Sr₂Y₂As₃ (R3̄m) / optB86b-vdW / volume of the conventional unit cell (hexagonal axes) 650.2 Å³ / number of formula units Z 3
ordered In₀.₆Al₀.₄P₀.₆As₀.₄ (R3m) / PET-OMat-S+D3(BJ) (machine-learned potential) / volume of the conventional unit cell (hexagonal axes, 30 atoms) 731.9 Å³
MoSbBi (I4/mmm) / rVV10 / volume of the conventional unit cell 317.6 Å³ / number of atoms in the cell 12
CuAsSe₂ (Pna2₁) / DFT (PBEsol) / volume of the conventional unit cell (Z = 4) 351.6 Å³ / volume per atom 21.98 Å³